Computed values

K2Mg3Te4 (Cm) by r2SCAN+rVV10 → volume of the conventional unit cell 1259 Å³, number of atoms in the cell 36
Ru2SrO6 (Pmn21) by r2SCAN → unit cell volume (Z = 2) 223.2 Å³
CdPbH4 (P4/mmm) by MACE-MPA-0 (machine-learned potential) → conventional cell volume (Z = 1) 76.81 Å³
Ag4S3O3 (P1) by PBEsol → volume of the conventional unit cell 161.5 Å³, number of formula units Z 1
ordered Cs1.5K0.5PdH2 (Amm2) by PBEsol → unit cell volume 489.4 Å³, number of atoms in the cell 20
GaZnAu2La (F222) by mBEEF → conventional cell volume (20 atoms) 414.1 Å³
AlCdSbTe (Pmm2) by r2SCAN → volume of the conventional unit cell (Z = 1) 128.8 Å³
Mo3IrTe5 (P-1) by r2SCAN+rVV10 → cell volume 1485 Å³, number of atoms in the cell 54, volume per atom 27.50 Å³
ScCm3O6 (P21/c) by r2SCAN → unit cell volume 285.2 Å³, number of atoms in the cell 20, volume per atom 14.26 Å³
W5Re2Ge2 (I4/mmm) by r2SCAN → volume of the unit cell (18 atoms) 275.8 Å³
InIr2Y2 (C2/c) by r2SCAN → unit cell volume 434.0 Å³, number of formula units Z 4
AlRe3Ti4 (Pmmm) by r2SCAN → conventional cell volume 121.4 Å³, number of formula units Z 1